r²SCAN predicts that SrCa5O6 (C2/m) has a lowest Γ-point phonon frequency excluding acoustic modes (imaginary reported as negative) of 153.5 1/cm, a relative permittivity ε_r (electronic contribution, averaged over directions) of 3.527 and an isotropically averaged refractive index n(λ → ∞) of 1.878.